compound	symmetry	system	theory	result
HfRhCu2	I4/mmm	-	Eliashberg theory (on r²SCAN's linear response, with PBEsol's spin-orbit correction)	linear specific heat coefficient γ_el (r2SCAN, incl. any SOC correction) 3.76 mJ/(mol K²); anisotropic Eliashberg T_c (r2SCAN, with any spin-orbit correction) 0.0 K; electron-phonon interaction constant λ 0.20; r2SCAN superconducting transition temperature from isotropic Eliashberg theory including any spin-orbit correction 0.0 K; λ⟨ω²⟩ (r2SCAN, with any SOC correction) 52 meV²; logarithmic average phonon frequency ω_log in r2SCAN, including any spin-orbit correction 13.0 meV
famatinite-type Cu3AsSe4	-	-	r²SCAN with the coupling to phonons	linear specific heat coefficient γ_el (r2SCAN, incl. any SOC correction) 5.34 mJ/(mol K²)
Zr5NbC6	C2/m	-	r²SCAN with the coupling to phonons	linear specific heat coefficient γ_el (r2SCAN, incl. any SOC correction) 6.97 mJ/(mol K²)
Sc8O5N	Pmmm	spin-orbit: if heavy	r²SCAN with the coupling to phonons	linear specific heat coefficient γ_el (r2SCAN, incl. any SOC correction) 18.85 mJ/(mol K²)
Nb3B2C2	R-3m	spin-orbit: if heavy	r²SCAN with the coupling to phonons	linear specific heat coefficient γ_el (r2SCAN, incl. any SOC correction) 7.39 mJ/(mol K²)
Ca3Ga4	Immm	-	r²SCAN with the coupling to phonons	linear specific heat coefficient γ_el (r2SCAN, incl. any SOC correction) 12.43 mJ/(mol K²)
Sc4P3Se	Cmmm	-	r²SCAN with the coupling to phonons	linear specific heat coefficient γ_el (r2SCAN, incl. any SOC correction) 5.04 mJ/(mol K²)
Hf2ZrN2	R-3m	-	Eliashberg theory (on r²SCAN's linear response, with PBEsol's spin-orbit correction)	linear specific heat coefficient γ_el (r2SCAN, incl. any SOC correction) 4.06 mJ/(mol K²); anisotropic Eliashberg T_c (r2SCAN, with any spin-orbit correction) 0.1 K; electron-phonon interaction constant λ 0.34; isotropic Eliashberg T_c 0.1 K; London magnetic penetration depth of the defect-free crystal (r2SCAN plus any SOC correction) 69 nm; r2SCAN superconducting coherence length in the clean limit, including any spin-orbit correction 4595 nm
MoB4	R-3m	spin-orbit: if heavy	r²SCAN with the coupling to phonons	linear specific heat coefficient γ_el (r2SCAN, incl. any SOC correction) 2.48 mJ/(mol K²)
Mg7Sn	P-6m2	-	Eliashberg theory (on r²SCAN's linear response, with PBEsol's spin-orbit correction)	linear specific heat coefficient γ_el (r2SCAN, incl. any SOC correction) 11.04 mJ/(mol K²); anisotropic Eliashberg T_c (r2SCAN, with any spin-orbit correction) 0.5 K; EPC constant λ (r2SCAN, SOC-corrected where applicable) 0.45; r2SCAN superconducting transition temperature from isotropic Eliashberg theory including any spin-orbit correction 0.5 K; London magnetic penetration depth of the defect-free crystal (r2SCAN plus any SOC correction) 41 nm; r2SCAN superconducting coherence length in the clean limit, including any spin-orbit correction 1747 nm
Sr2Ta5O9	P4/mmm	-	Eliashberg theory (on r²SCAN's linear response, with PBEsol's spin-orbit correction)	linear specific heat coefficient γ_el (r2SCAN, incl. any SOC correction) 6.16 mJ/(mol K²); anisotropic Eliashberg T_c (r2SCAN, with any spin-orbit correction) 1.2 K; electron-phonon interaction constant λ 0.23; r2SCAN superconducting transition temperature from isotropic Eliashberg theory including any spin-orbit correction 0.0 K; λ⟨ω²⟩ (r2SCAN, with any SOC correction) 387 meV²; Allen–Dynes logarithmic average frequency 29.3 meV
LiTiNbPd	P4/nmm	spin-orbit: if heavy	r²SCAN with the coupling to phonons	linear specific heat coefficient γ_el (r2SCAN, incl. any SOC correction) 10.54 mJ/(mol K²)